At the DFT (r2SCAN) level, tetragonal LaPdCuAl2 in P4/nmm shows an electrons per atom (filled shells, La 5d) of 2.2, a band centre from the Fermi level (filled shells, La 5d) of -2.20 eV, an electrons per atom (filled shells, La 4f) of 0.1, a band centre from the Fermi level (filled shells, La 4f) of -1.77 eV, an electrons per atom (filled shells, Pd 4d) of 9.3 and a band centre from the Fermi level (filled shells, Pd 4d) of -3.59 eV.
At the DFT (r2SCAN) level, tetragonal La5Mg4Ag in P4/mmm shows an electrons per atom (filled shells, La 5d) of 2.7, a band centre from the Fermi level (filled shells, La 5d) of -1.17 eV, an electrons per atom (filled shells, La 4f) of 0.1, a band centre from the Fermi level (filled shells, La 4f) of -0.73 eV, an electrons per atom (filled shells, Ag 4d) of 9.7 and a band centre from the Fermi level (filled shells, Ag 4d) of -5.00 eV.